{"compound": "BaGeV2O8", "space_group": "C2/m, no. 12", "method": "r2SCAN", "shear modulus μ [GPa]": 36.4, "E-modulus [GPa]": 90.9, "Poisson's ratio": 0.25, "crystal density [g/cm^3]": 4.15, "bulk modulus [GPa]": 50.0, "elastic anisotropy index Aᵁ": 1.2}
{"compound": "orthorhombic AlGaN2(010) [wurtzite (10-10)] with a cubic Nb3Pt(100) overlayer", "method": "r²SCAN+rVV10", "shortest nearest-neighbor distance across the interface [Å]": 2.03, "interfacial dipole shift [eV]": 0.197}
{"compound": "In5AlN6 (indium aluminum nitride)", "space_group": "P31m, no. 157", "method": "HSE06", "heat of formation [eV atom⁻¹]": -0.17}
{"compound": "Pd2InAl", "space_group": "Fm-3m", "method": "r2SCAN", "heat of formation [eV atom⁻¹]": -0.67}